DFT results

With hybrid DFT (HSE06), we obtain for interstitial Fe in amorphous Si3N4 (remark: this method missed its lab check in oxides; a learned potential made the glass; only 2 of 6 sites gave a value) a standard deviation of the site distribution of vertical levels for the +1 to 0 transition, referenced to the valence band top of 0.16 eV.
With r2SCAN+rVV10, we obtain for Ba5RhBi2 [Pbam] a density of states at the Fermi level with spin-orbit coupling of 0.21 per eV per atom.